First-principles data

## rhombohedral CuNbO3 (#161)
r²SCAN+U results
volume of the unit cell (hexagonal axes, Z = 6): 335.1 Å³

## orthorhombic PdAu2 (#63)
PET-OMat-S (machine-learned potential) results
volume of the unit cell (12 atoms): 203.7 Å³